First-principles data

Within PBE+U, CoF7NiSr (space group C2) is found to have a unit cell volume of 510.0 Å³ and a number of atoms in the cell of 40.
Within SevenNet-0+D3(BJ) (machine-learned potential), Be2SnSiN4 (space group Aem2) is found to have a cell volume of 305.1 Å³ and a number of formula units Z of 4.
orthorhombic LaO3Sc was studied in LAK, where its cell volume (Z = 4) equals 273.0 Å³ and its volume per atom equals 13.65 Å³.
Within vdW-DF2, Lu2O7Si2 (space group Fd-3m) is found to have a volume of the conventional unit cell of 925.7 Å³ and a number of formula units Z of 8.
F6Li2Sn (space group P321) was studied in DFT (PBEsol), where its unit cell volume (Z = 3) equals 311.6 Å³.
Within DFT-LDA, SiTi (space group P2_1/m) is found to have a unit cell volume of 56.59 Å³, a number of atoms in the cell of 4 and a volume per atom of 14.15 Å³.
CsHf4N5O (space group R-3m) was studied in r2SCAN+rVV10, where its unit-cell volume (hexagonal axes, 66 atoms) equals 1078 Å³.
Co3Ge2PtSi2 (space group Pm) was studied in DFT (PBEsol), where its cell volume V (Z = 1) equals 103.3 Å³.
K4CuNiS4 (space group P-1) was studied in DFT (r2SCAN), where its cell volume V equals 508.2 Å³, its number of formula units Z equals 2 and its volume per atom equals 25.41 Å³.
EuGaO6Te (space group P-31c) was studied in DFT (r2SCAN), where its unit-cell volume equals 228.1 Å³ and its number of atoms in the cell equals 18.
Within PET-OMat-S (machine-learned potential), Al2As3Ga (space group Imm2) is found to have a volume of the unit cell (12 atoms) of 283.6 Å³ and a volume per atom of 23.63 Å³.
Within DFT (r2SCAN), Ga2GeSrZn (space group Imm2) is found to have a volume of the unit cell (10 atoms) of 206.6 Å³ and a volume per atom of 20.66 Å³.
monoclinic O3W (space group P2_1/c) was studied in DFT (r2SCAN), where its unit cell volume equals 429.1 Å³ and its number of formula units Z equals 8.
Within DFT (r2SCAN), In2Ta2O5 (space group P21/c) is found to have a unit cell volume of 1133 Å³ and a number of atoms in the cell of 72.
Within PET-OMat-S (machine-learned potential), Cd13K (space group Fm-3c) is found to have a unit cell volume (Z = 8) of 2795 Å³ and a volume per atom of 24.96 Å³.
baddeleyite-type NbNO (space group P21/c) was studied in DFT (PBEsol), where its volume of the conventional unit cell equals 126.5 Å³ and its number of atoms in the cell equals 12.